GaAlInB2N5 (No. 8)
functional: DFT (r2SCAN)
remark: doubtful: the cell and its end members may not have kept one structure
energy of mixing from GaAl2B2N5 and GaIn2B2N5 in the Cm structure: 38.47 meV/atom